lutetium indium tin oxide (Lu2InSn3O6) (C2/m); SevenNet-l3i5 (machine-learned potential); cell volume V (24 atoms): 386.6 Å³
Sr-Mg-Pt-Ga compound Sr2MgPt3Ga4 (P-4m2); r2SCAN meta-GGA; cell volume V (10 atoms): 203.8 Å³
Cu6IrO8 (Immm); r2SCAN meta-GGA; cell volume V: 343.2 Å³; number of atoms in the cell: 30; volume per atom: 11.44 Å³
manganese cobalt silicide (MnCo2Si2) (P-3m1); r2SCAN meta-GGA; cell volume V (Z = 1): 60.75 Å³
dizirconium silicide (I4/mcm); DFT (PBEsol); cell volume V (Z = 4): 226.2 Å³
HSbS2 (C2/m); PET-OMat-S+D3(BJ) (machine-learned potential); cell volume V: 324.4 Å³; number of formula units Z: 4; volume per atom: 20.27 Å³
Y2ThIr9 (R-3m); r2SCAN meta-GGA; cell volume V (hexagonal axes): 639.4 Å³; number of formula units Z: 3
SrNa2SiTe4 (I222); WC; cell volume V (Z = 2): 528.6 Å³; volume per atom: 33.04 Å³
SbN (C2/m); rev-vdW-DF2; cell volume V: 255.1 Å³; number of atoms in the cell: 8; volume per atom: 31.88 Å³
wurtzite indium antimonide; DFT-LDA; cell volume V (Z = 2): 133.7 Å³
Cd4SeTe3 (P3m1); r2SCAN meta-GGA; cell volume V (8 atoms): 269.0 Å³; volume per atom: 33.62 Å³
NdCrO3 (Pnma); r2SCAN+U; cell volume V: 231.0 Å³; number of formula units Z: 4
MgC (P21/m); r2SCAN+rVV10; cell volume V (Z = 40): 1215 Å³
SrLu2H8 (P4/mmm); SOGGA; cell volume V: 145.3 Å³; number of atoms in the cell: 11
CdHg3Se4 (I-42m); r2SCAN meta-GGA; cell volume V: 472.6 Å³; number of formula units Z: 2
thorium sesquisulfide (Pnma); DFT (PBE); cell volume V: 467.6 Å³; number of atoms in the cell: 20
Zr-Ag-Ga compound ZrAgGa (Amm2); HSE06 hybrid DFT; cell volume V: 110.1 Å³; number of atoms in the cell: 6
thallium tin telluride (TlSn2Te3) (Immm); r2SCAN+rVV10; cell volume V (12 atoms): 382.1 Å³; volume per atom: 31.84 Å³
magnesium vanadium oxide (Mg3V2O5) (R3m); r2SCAN+U; cell volume V (hexagonal axes): 576.6 Å³; number of formula units Z: 6; volume per atom: 9.610 Å³
barium silver tin oxide (BaAg2SnO4) (I222); HSE06 hybrid DFT; cell volume V (Z = 2): 268.6 Å³
C16H12BrNO5S (P-1); r2SCAN+rVV10; cell volume V: 755.3 Å³; number of atoms in the cell: 72; volume per atom: 10.49 Å³
MnBC (P-6m2); DFT-LDA; cell volume V: 22.83 Å³; number of formula units Z: 1
GaSbS3 (Pnma); r2SCAN+rVV10; cell volume V: 454.6 Å³; number of atoms in the cell: 20
In-Bi compound In2Bi (P6_3/mmc); r2SCAN+rVV10; cell volume V: 169.7 Å³; number of formula units Z: 2